First-principles data

## Zr2Rh2Zn [Immm, No. 71]
r2SCAN meta-GGA results
Zn-site V_zz: 9.28 ×10²¹ V/m²
η_Q(Zn): 0.72
unsigned quadrupole coupling constant (QCC) of Zn: 27.4 MHz
highest ν_NQR(Zn): 7.57 MHz

## K2Zn4Mn2Si4O15 [Imm2, No. 44]
r2SCAN+U results
K-site V_zz: -2.67 ×10²¹ V/m²
η_Q(K): 0.46
unsigned quadrupole coupling constant (QCC) of K: 3.90 MHz
highest ν_NQR(K): 2.02 MHz
Zn-site V_zz: -4.14 ×10²¹ V/m²
η_Q(Zn): 0.41